Cu2CdSiS2TeSe [P1] by HSE → volume of the conventional unit cell (Z = 1) 178.1 Å³, volume per atom 22.26 Å³
intermetallic PdMg$_{2}$Zn [P4/mmm] by GGA-PBEsol → volume of the conventional unit cell (4 atoms) 64.38 Å³
Hf$_{6}$CsSi$_{10}$Te$_{2}$ [P$\bar{4}$m2] by r²SCAN → volume of the conventional unit cell (Z = 1) 366.9 Å³, volume per atom 19.31 Å³
sodium vanadium fluoride (Na$_{5}$V$_{3}$F$_{14}$) [P4/mnc] by r2SCAN+U → volume of the conventional unit cell (Z = 2) 549.6 Å³
zinc blende GaP [F$\bar{4}$3m] by PET-OMat-S (machine-learned potential) → volume of the conventional unit cell (Z = 4) 167.0 Å³
Sn3GeS2Se6 [P3m1] by r2SCAN+D3(BJ) → volume of the conventional unit cell 295.3 Å³, number of formula units Z 1, volume per atom 24.61 Å³
tetragonal TiBaO$_{3}$ [P4mm] by vdW-DF3-opt1 → volume of the conventional unit cell 63.79 Å³, number of formula units Z 1
dolomite CaMg(CO3)2 [R-3] by r²SCAN → volume of the conventional unit cell (hexagonal axes) 319.5 Å³, number of atoms in the cell 30, volume per atom 10.65 Å³